{"formula": "Li4PbPdO6", "sg": "C2", "xc": "r2SCAN", "cell volume [Å³]": 241.0, "number of formula units Z": 2}
{"formula": "NiCu2", "sg": "C2/m", "xc": "EAM (force field)", "cell volume [Å³]": 139.6, "number of formula units Z": 4, "volume per atom [Å³]": 11.63}
{"formula": "TaCu", "sg": "P4/mmm", "xc": "HSE06", "cell volume (2 atoms) [Å³]": 29.97, "volume per atom [Å³]": 14.98}
{"formula": "wurtzite CuI", "sg": "P63mc", "xc": "AM05", "cell volume (4 atoms) [Å³]": 105.7}
{"formula": "Cu6GaSn", "sg": "P-6m2", "xc": "r2SCAN", "cell volume (Z = 1) [Å³]": 105.0}
{"formula": "HfPtSSe3", "sg": "P3m1", "xc": "rVV10", "cell volume [Å³]": 141.4, "number of atoms in the cell": 6, "volume per atom [Å³]": 23.57}
{"formula": "K2Li3AuO4", "sg": "C2/m", "xc": "r2SCAN", "cell volume (Z = 2) [Å³]": 256.8}
{"formula": "delafossite PdCoO2", "xc": "PBEsol", "cell volume (hexagonal axes, 12 atoms) [Å³]": 121.0, "volume per atom [Å³]": 10.08}
{"formula": "Li8SeS3", "sg": "Pm-3m", "xc": "PBE", "cell volume [Å³]": 192.9, "number of formula units Z": 1}
{"formula": "1T-PtS2", "sg": "P-3m1", "xc": "r2SCAN+D3(BJ)", "cell volume (Z = 1) [Å³]": 55.59, "volume per atom [Å³]": 18.53}
{"formula": "Co2AgSn4", "sg": "R-3m", "xc": "HSE06", "cell volume (hexagonal axes, Z = 3) [Å³]": 406.3}
{"formula": "La3Mg3Pt2In", "sg": "P-62m", "xc": "r2SCAN", "cell volume [Å³]": 223.1, "number of atoms in the cell": 9}
{"formula": "Au (gold)", "xc": "r2SCAN+rVV10", "cell volume [Å³]": 69.40, "number of atoms in the cell": 4, "volume per atom [Å³]": 17.35}
{"formula": "4H-silicon", "xc": "PBEsol", "cell volume (8 atoms) [Å³]": 160.4}
{"formula": "Sc4GeTe3", "sg": "Cmmm", "xc": "r2SCAN+rVV10", "cell volume [Å³]": 387.8, "number of atoms in the cell": 16, "volume per atom [Å³]": 24.24}
{"formula": "Nd3FeO6", "sg": "Cmc21", "xc": "r2SCAN", "cell volume [Å³]": 599.2, "number of formula units Z": 4}